compound  symmetry  theory  result
BiNiO3  P4mm  MACE-MPA-0 (machine-learned potential)  volume of the unit cell (5 atoms) 60.75 Å³
trigonal TaSi₅C₃Ge₃  P3m1, trigonal  GFN1-xTB (tight binding)  volume of the unit cell (Z = 1) 196.6 Å³
pyrite-type ZnS₂  -  SCAN+rVV10  cell volume 207.1 Å³; number of formula units Z 4
monoclinic HfTiC₂  C2/m, monoclinic  r²SCAN  volume of the unit cell 181.9 Å³; number of formula units Z 4
monoclinic RbMn₂F₈  P2/m, monoclinic  r²SCAN+U  unit-cell volume 179.5 Å³; number of atoms in the cell 11; volume per atom 16.32 Å³
Ta2W2CN3  Fmm2  PBEsol  unit cell volume (Z = 4) 333.5 Å³
cubic TbNi₄In  F4̄3m, cubic  r²SCAN  unit-cell volume 340.8 Å³; number of atoms in the cell 24
TiInB  R-3m  r²SCAN  unit cell volume (hexagonal axes, Z = 6) 261.9 Å³; volume per atom 14.55 Å³
BaSr2Ti3O9  P-3m1  AM05  cell volume V (Z = 1) 181.4 Å³; volume per atom 12.10 Å³
orthorhombic LiMnPaSe₄  Imma, orthorhombic  r²SCAN+rVV10  cell volume 698.6 Å³; number of atoms in the cell 28
tetragonal KIr₂GeP  I4mm, tetragonal  r²SCAN  unit cell volume (Z = 2) 214.2 Å³
CoCu7Al6  R-3m  r²SCAN  volume of the unit cell (hexagonal axes, 42 atoms) 520.8 Å³
Li2SiO3  Cmc21  r²SCAN+rVV10  unit cell volume (Z = 4) 231.5 Å³; volume per atom 9.645 Å³
hexagonal Sr₅Rh₁₉P₁₂  P6̄2m, hexagonal  r²SCAN  unit-cell volume (Z = 1) 557.3 Å³
rhombohedral ordered W₀.₈Mo₀.₂  R3̄m, rhombohedral  PET-OMAD-S (machine-learned potential)  unit-cell volume (hexagonal axes, 15 atoms) 234.5 Å³
monoclinic Au₂HgSiS₂Se₂  C2, monoclinic  rev-vdW-DF2  cell volume (Z = 2) 382.9 Å³; volume per atom 23.93 Å³
orthorhombic TiGe  Pnma, orthorhombic  r²SCAN  unit cell volume 127.5 Å³; number of formula units Z 4
hexagonal Hf₂BiS  P6̄m2, hexagonal  r²SCAN  volume of the conventional unit cell 82.08 Å³; number of formula units Z 1; volume per atom 20.52 Å³
orthorhombic PbAsSe  Pnna, orthorhombic  rev-vdW-DF2  conventional cell volume 707.5 Å³; number of atoms in the cell 24; volume per atom 29.48 Å³
orthorhombic Ca₂In₃  Fdd2, orthorhombic  PBEsol  conventional cell volume 1095 Å³; number of atoms in the cell 40
orthorhombic Sr₆ZnIn  Cmmm, orthorhombic  SevenNet-l3i5 (machine-learned potential)  unit cell volume 713.9 Å³; number of atoms in the cell 16
monoclinic Ir₂P₃N  P2₁, monoclinic  PBEsol  conventional cell volume (12 atoms) 163.9 Å³; volume per atom 13.66 Å³
monoclinic Cs₃SrSiS₄I  P2₁/c, monoclinic  r²SCAN  cell volume 1426 Å³; number of atoms in the cell 40
tetragonal BaCu₉Si₄  I4/mcm, tetragonal  r²SCAN  unit-cell volume 774.5 Å³; number of atoms in the cell 56
orthorhombic Y₂HPO₂  Cmcm, orthorhombic  r²SCAN+D4  unit cell volume 352.6 Å³; number of formula units Z 4; volume per atom 14.69 Å³
tetragonal Mg₅Au₄Bi  P4/mmm, tetragonal  r²SCAN  volume of the unit cell 193.4 Å³; number of formula units Z 1
trigonal LiPd₂Cu₉  P3̄m1, trigonal  HSE06  unit cell volume (Z = 1) 151.9 Å³
MnRh2Se4  C2/m  r²SCAN+rVV10  volume of the conventional unit cell 271.9 Å³; number of formula units Z 2; volume per atom 19.42 Å³
tetragonal YGa₂AlAs₄  I4̄2m, tetragonal  r²SCAN  volume of the unit cell (16 atoms) 407.8 Å³
rhombohedral BaSrAsI  R3m, rhombohedral  PBEsol  conventional cell volume (hexagonal axes, Z = 3) 448.8 Å³
triclinic CsSnAlF₆  P1, triclinic  PET-MAD-S 1.6+D3(BJ) (machine-learned potential)  cell volume (9 atoms) 153.8 Å³
tetragonal SrLaGaO₄  I4mm, tetragonal  vdW-DF-cx  unit cell volume 187.0 Å³; number of formula units Z 2